tetragonal TiPt2Cu intermetallic (space group I4/mmm, no. 139) / r2SCAN meta-GGA / mean interband ε2 from 800 to 2500 nm: 17